hybrid DFT (HSE06) gives CuAu-ordered GaAlAs2 (P-4m2) a smallest HSE06 direct gap between the top two valence bands near the band edge of 0.02 eV.

r²SCAN+U shifted to the HSE06 gap predicts that the bismuth nickel oxide BiNiO4 (I4_1md) has a long-wavelength index of refraction of 3.05, an ε∞ of 9.32, a RI at 589 nm of 3.38, an optical birefringence (λ → ∞) of 0.174, an optical anisotropy Δn (589 nm) of 1.481 and an energy at which direct absorption first reaches 1 per micrometre of 1.32 eV.

DFT (r2SCAN) predicts that Au2Cu2Al3InTe8 (C2) has a CBM effective mass of 0.09 m0.

DFT (r2SCAN) predicts that TaSb3O8 (Pc) has an elastic constant C46 of -0.2 GPa.

r²SCAN + spin-orbit coupling predicts that C26H27NO4 (P1) has a spin-orbit-induced spin splitting in the valence band of 0.00 meV and a conduction band spin-splitting energy of 0.00 meV.

rVV10 predicts that HfCr4Al3 (P4/mmm) (remark: without LO-TO splitting) has a maximum zone-center phonon frequency (no LO-TO splitting) of 316 cm⁻¹.

DFT (r2SCAN) predicts that Hf4C2SbTe (P-6m2) has an average Bader charge of Hf of 1.72 e, an average Bader charge of C of -2.28 e, an average Bader charge of Sb of -1.15 e and an average Bader charge of Te of -1.17 e.

DFT (r2SCAN) predicts that the (01-11) surface plane of cesium hexafluorohafnate (Cs2HfF6) (P-3m1) (terminated by 2 F, with F beneath, from the bulk band edges) has an E_vac − E_CBM of 0.83 eV.